formula  symmetry  functional  remark  result
V4NiGa  Cmmm  hybrid DFT (HSE06)  -  volume of the unit cell 155.6 Å³; number of atoms in the cell 12; volume per atom 12.97 Å³
KMg4Bi3  R-3m  DFT (r2SCAN)  -  volume of the unit cell (hexagonal axes, Z = 3) 770.2 Å³
Mg2AuCu  Fm-3m  DFT (r2SCAN)  -  unit-cell volume (Z = 4) 261.2 Å³
Nb2AsP  Imm2  SevenNet-0 (machine-learned potential)  -  unit-cell volume 137.3 Å³; number of formula units Z 2; volume per atom 17.17 Å³
Sr3GeO5  I4cm  DFT (r2SCAN)  -  unit cell volume (36 atoms) 533.2 Å³; volume per atom 14.81 Å³
Ta2O5 (tantalum pentoxide)  C2/m  DFT (PBE)  -  unit-cell volume (Z = 2) 259.2 Å³
Cs2NaGaP2  Ibam  r²SCAN+rVV10  -  unit cell volume (24 atoms) 686.2 Å³; volume per atom 28.59 Å³
CaY2Te3  Immm  DFT (PBEsol)  -  conventional cell volume 345.1 Å³; number of atoms in the cell 12
Y2S3 (yttrium sulfide)  R-3m  r²SCAN+rVV10  -  unit cell volume (hexagonal axes, Z = 3) 379.9 Å³; volume per atom 25.33 Å³
Na2Ga3N3H2  R3m  hybrid DFT (HSE06)  -  cell volume V (hexagonal axes) 357.0 Å³; number of formula units Z 3
La2CuC  Immm  DFT (r2SCAN)  -  cell volume V (8 atoms) 205.0 Å³; volume per atom 25.63 Å³
La5As4Sb  I4/mmm  SCAN+rVV10  -  volume of the conventional unit cell 609.3 Å³; number of atoms in the cell 20; volume per atom 30.46 Å³
Pb4SnSe5  R-3m  PET-OMAD-S (machine-learned potential)  -  unit cell volume (hexagonal axes, 30 atoms) 840.6 Å³; volume per atom 28.02 Å³
Fe2Rh3Pt2  C2/m  DFT (PBEsol)  not the ground state  unit-cell volume (14 atoms) 189.0 Å³
RuCuAl2  P4/mmm  DFT (PBE)  -  cell volume V 54.06 Å³; number of formula units Z 1; volume per atom 13.51 Å³
BaSiBi2  P4/mmm  DFT (r2SCAN)  -  cell volume 270.3 Å³; number of atoms in the cell 8
CdHgTe2  P-4m2  Stillinger-Weber (force field)  -  unit cell volume 135.4 Å³; number of formula units Z 1
TaGeAs  P3212  HSE12s  -  unit cell volume (9 atoms) 145.7 Å³
Cs4RbPu3O12  I4/mmm  r²SCAN+U  -  unit cell volume (40 atoms) 732.8 Å³; volume per atom 18.32 Å³
TlZnCl3  Pnma  DFT (r2SCAN)  -  cell volume V (20 atoms) 552.6 Å³
In2Ga3AlN6  P3m1  PET-OMAD-S (machine-learned potential)  -  unit cell volume (12 atoms) 150.8 Å³; volume per atom 12.57 Å³
CdHgZnTe3  Cm  Stillinger-Weber (force field)  -  volume of the conventional unit cell (Z = 2) 382.9 Å³; volume per atom 31.90 Å³
AgNbO3  Pbcm  vdW-DF2  -  unit cell volume 533.6 Å³; number of atoms in the cell 40
Ca4Ir2RuPtN4  Fmmm  DFT (PBEsol)  -  conventional cell volume 762.9 Å³; number of atoms in the cell 48
RaCrS2  P4/nmm  r²SCAN+rVV10  -  unit-cell volume (8 atoms) 200.3 Å³
HfSe3 (hafnium triselenide)  P21/m  r²SCAN+D3(BJ)  -  volume of the conventional unit cell 188.5 Å³; number of atoms in the cell 8
PrNdN2  R-3m  DFT (r2SCAN)  -  unit-cell volume (hexagonal axes) 209.3 Å³; number of atoms in the cell 12
CdSiBi2  I-42d  DFT (r2SCAN)  -  volume of the conventional unit cell 538.3 Å³; number of atoms in the cell 16
BiSeBr (bismuth selenobromide)  P63mc  optB86b-vdW  -  volume of the conventional unit cell 189.4 Å³; number of formula units Z 2
Pb3Hg2Se5  R-3m  DFT (PBEsol)  -  unit cell volume (hexagonal axes, Z = 3) 781.0 Å³
Ti2GeO6  P-31m  DFT (r2SCAN)  -  unit cell volume 87.75 Å³; number of formula units Z 1
HfTi2InN  P4/mmm  DFT (r2SCAN)  -  cell volume V (Z = 1) 78.60 Å³